Computed values

cubic Hf2FeCu (space group No. 225) by AM05 => total spin moment per formula unit 0.27 μB
tetragonal GdFe2B2 (space group No. 139) by r2SCAN => total magnetic moment per formula unit 9.18 μB
cubic beryllium nitride by r²SCAN+rVV10 => magnetic moment 0.00 μB per formula unit
tetragonal Sc2NbSi2 (space group No. 127) by r2SCAN => magnetic moment 0.00 μB/formula unit
monoclinic Zr3Fe3Ge2Si10 (space group No. 3) by PBE (remark: another spin order may be lower) => total spin moment 2.63 μB per formula unit
triclinic CuVP2S6 (space group No. 1) by r²SCAN+rVV10 => net moment per formula unit 2.0 μB
monoclinic Cr3Sn2O9 (space group No. 9) by r2SCAN (remark: another spin order may be lower) => total spin moment per formula unit 4.00 μB
orthorhombic RuVO4 (space group No. 65) by r2SCAN => total magnetic moment per formula unit 0.9 μB